Compound; Symmetry; Method; Sc 3d electron count per atom (filled states); Mean energy of the filled scandium 3d states measured from the Fermi level [eV]; Ni 3d electron count per atom (filled states); Mean energy of the filled nickel 3d states measured from the Fermi level [eV]; Pt 5d electron count per atom (filled states); Mean energy of the filled platinum 5d states measured from the Fermi level [eV]
PtNi8Sc3; R3m, rhombohedral; r2SCAN; 1.9; -2.40; 8.9; -1.95; 9.1; -3.21